{"compound": "ZnBeO2", "space_group": "No. 33", "method": "r2SCAN+rVV10, averaged at 300 K", "mean hole mass [mₑ]": 2.33}